Within at 0 K, r2SCAN+rVV10, BaHIS (P63mc, No. 186) is found to have a largest linear electro-optic coefficient at constant strain of 4.20 pm/V, a largest product of refractive index cubed and clamped Pockels coefficient of 24.2 pm/V and a n³r^S/ε in the optimum orientation (ε ∥ applied field) of 3.95 pm/V.